Calculated properties

Within r²SCAN+SOC, Pt6RhFe [P4/mmm] is found to have an anisotropy constant K of -0.0089 MJ/m³, an E_MAE of -0.0066 meV per magnetic atom and a spin magnetization of 0.66 T.

cubic SrCl2 (biaxially strained by -2.4% in the (111) plane) was studied in GGA-PBEsol, where its lowest zone-center optical phonon frequency (negative if imaginary) equals 131.8 cm^-1, its average lattice thermal conductivity at 300 K equals 2.897 W/(m K), its lattice thermal conductivity κ_⊥ (normal to c) at 300 K equals 2.961 W/(m K), its lattice contribution to the c-axis thermal conductivity at 300 K equals 2.769 W/(m K) and its lattice thermal conductivity (κ_xx + κ_yy + κ_zz)/3 at 300 K with one isotope per element equals 2.917 W/(m K). When unstrained SrCl2 (Fm-3m) is measured, the thermal conductivity is 2.2074 W/(m K) (ceramic, 299.01 K, hot pressed with 3 vol% TiO2, corrected for TiO2 and radiation, radial heat flow) and the thermal conductivity is 2.2074 W/(m K) (ceramic, 299.01 K, 99% dense, hot pressed with 3 vol% TiO2, corrected for radiation and TiO2, radial heat flow).

Within r²SCAN+rVV10 with HSE06 band edges, a nickel dopant on a bismuth site in beta-BiKS2 (defect formation energy minimized over growth conditions) (remark: further charges may be stable) is found to have a charge-state +3 formation energy (E_F at the VB maximum) of 0.05 eV, a charge-state +2 formation energy (E_F at the VB maximum) of 0.36 eV, a charge-state +1 formation energy (E_F at the VB maximum) of 1.09 eV, a charge-state 0 formation energy (E_F at the VB maximum) of 1.63 eV, a charge-state -1 formation energy (E_F at the VB maximum) of 2.26 eV and a charge-state -2 formation energy (E_F at the VB maximum) of 4.69 eV.

K2PuF7 [C2/c] was studied in r²SCAN+U, where its atomic volume equals 15 Å³/atom.